crystal; space group; method; result
LiCmSiO₄; P2₁/c; r2SCAN; "nearest neighbours (Si–O) 1.63 Å; nearest neighbours (Li–O) 1.95 Å; nearest neighbours (Cm–O) 2.34 Å"
V₅LiCl₁₂; C2/m; r2SCAN+U+rVV10; "nearest neighbours (V–Cl) 2.43 Å; nearest neighbours (Li–Cl) 2.52 Å"
C16H14Cl3N3O; P-1; r2SCAN+rVV10; "nearest neighbours (H–O) 0.98 Å; nearest neighbours (H–N) 1.03 Å; nearest neighbours (C–H) 1.08 Å; nearest neighbours (C–N) 1.29 Å; nearest neighbours (C–C) 1.37 Å; nearest neighbours (C–Cl) 1.73 Å"
NbHfCN; R3m; r2SCAN; "nearest neighbours (Nb–C) 2.22 Å; nearest neighbours (Hf–C) 2.25 Å; nearest neighbours (Hf–N) 2.28 Å"
Ba6SbP2I3; C2/m; r2SCAN+rVV10; "nearest neighbours (Ba–P) 3.21 Å; nearest neighbours (Ba–Sb) 3.38 Å; nearest neighbours (Ba–I) 3.60 Å"
TiCr6Mn2; C2/m; r2SCAN; "nearest neighbours (Cr–Cr) 2.57 Å; nearest neighbours (Cr–Mn) 2.58 Å; nearest neighbours (Ti–Mn) 2.62 Å"
RbCsGeSe₂S; C2/m; r2SCAN+rVV10; "nearest neighbours (Ge–S) 2.16 Å; nearest neighbours (Ge–Se) 2.29 Å; nearest neighbours (Rb–S) 3.29 Å; nearest neighbours (Cs–S) 3.50 Å"
Ir₉CoFe₂; P4/mmm; r2SCAN; "nearest neighbours (Co–Ir) 2.67 Å; nearest neighbours (Ir–Ir) 2.67 Å; nearest neighbours (Fe–Ir) 2.68 Å"
PbPdSiP₄O₁₄; P2₁/m; r2SCAN; "nearest neighbours (P–O) 1.50 Å; nearest neighbours (Si–O) 1.74 Å; nearest neighbours (Pd–O) 2.00 Å; nearest neighbours (Pb–O) 2.46 Å"
ScHf2P2; P4/mbm; r2SCAN; "nearest neighbours (Hf–P) 2.67 Å; nearest neighbours (Sc–P) 2.71 Å"
ULi₂Br₆; C2/m; r2SCAN+U; "nearest neighbours (Li–Br) 2.70 Å; nearest neighbours (U–Br) 2.79 Å"
ZrCu₂Ca₂S₅; C2/m; r2SCAN; "nearest neighbours (Cu–S) 2.29 Å; nearest neighbours (Zr–S) 2.58 Å; nearest neighbours (Ca–S) 2.82 Å"
PuNi3-type Fe₃Th; -; r2SCAN; "nearest neighbours (Fe–Fe) 2.52 Å; nearest neighbours (Th–Fe) 3.00 Å"
Ru₂Cs₃Cl₉; P6₃/mmc; r2SCAN+rVV10; "nearest neighbours (Ru–Cl) 2.34 Å; nearest neighbours (Cs–Cl) 3.50 Å"
HfTaN; C2/m; r2SCAN; "nearest neighbours (Ta–N) 2.19 Å; nearest neighbours (Hf–N) 2.24 Å"
C₁₆H₁₄NPS₂; Pc; r2SCAN+rVV10; "nearest neighbours (C–H) 1.08 Å; nearest neighbours (C–C) 1.36 Å; nearest neighbours (C–N) 1.37 Å; nearest neighbours (C–S) 1.66 Å; nearest neighbours (C–P) 1.80 Å"
NaCs₂PO₄; P2₁/m; r2SCAN; "nearest neighbours (P–O) 1.55 Å; nearest neighbours (Na–O) 2.31 Å; nearest neighbours (Cs–O) 3.01 Å"
Cm4NiRh3; Pmm2; r2SCAN; "nearest neighbours (Ni–Rh) 2.62 Å; nearest neighbours (Rh–Rh) 2.84 Å; nearest neighbours (Cm–Rh) 2.87 Å"
CsCuBr3; C2221; r2SCAN+rVV10; "nearest neighbours (Cu–Br) 2.39 Å; nearest neighbours (Cs–Br) 3.63 Å"
CrMgLa₂O₆; P1̄; r2SCAN+U; "nearest neighbours (Cr–O) 1.89 Å; nearest neighbours (Mg–O) 2.03 Å; nearest neighbours (La–O) 2.41 Å"
MoW₄Ta₃; P4/mmm; r2SCAN; "nearest neighbours (W–Mo) 2.75 Å; nearest neighbours (Ta–W) 2.78 Å"
SnCd₂Br₆; C2/m; r2SCAN+rVV10; "nearest neighbours (Cd–Br) 2.77 Å; nearest neighbours (Sn–Br) 2.97 Å"
RuYSb; Pnma; r2SCAN; "nearest neighbours (Ru–Sb) 2.66 Å; nearest neighbours (Y–Ru) 2.98 Å"
Al₄Cu₂Zr; P2₁/m; r2SCAN; "nearest neighbours (Cu–Al) 2.42 Å; nearest neighbours (Zr–Al) 2.88 Å"
RhKF₄; P2₁/c; r2SCAN; "nearest neighbours (Rh–F) 1.96 Å; nearest neighbours (K–F) 2.58 Å"
Ga₂Se₃; P6₁22; r2SCAN+rVV10; nearest neighbours (Ga–Se) 2.34 Å
Ba₆SrZrB₆O₁₈; R3̄; r2SCAN; "nearest neighbours (B–O) 1.37 Å; nearest neighbours (Zr–O) 2.09 Å; nearest neighbours (Sr–O) 2.52 Å; nearest neighbours (Ba–O) 2.62 Å"
HgMg₃Cl₈; R3̄m; r2SCAN+rVV10; "nearest neighbours (Mg–Cl) 2.51 Å; nearest neighbours (Hg–Cl) 2.65 Å"
ZrCoPt2; I4/mmm; r2SCAN; "nearest neighbours (Pt–Pt) 2.79 Å; nearest neighbours (Zr–Co) 2.79 Å"
InCuRh₂; Fm3̄m; r2SCAN; "nearest neighbours (Rh–Cu) 2.67 Å; nearest neighbours (Rh–In) 2.67 Å"
K₂PtC₄N₄; Pccn; r2SCAN; "nearest neighbours (C–N) 1.16 Å; nearest neighbours (Pt–C) 1.98 Å; nearest neighbours (K–N) 2.80 Å"
Ni₁₂MnSi₃; P4/mmm; r2SCAN; "nearest neighbours (Ni–Si) 2.42 Å; nearest neighbours (Ni–Ni) 2.44 Å; nearest neighbours (Mn–Ni) 2.47 Å"